DFT results

Crystal & Symmetry & Method & Volume of the conventional unit cell (10 atoms) [Å³] & Volume per atom [Å³] \\
\hline
LuZrCo$_4$B$_4$ & P4/mmm, #123 & r2SCAN meta-GGA & 106.3 & 10.63 \\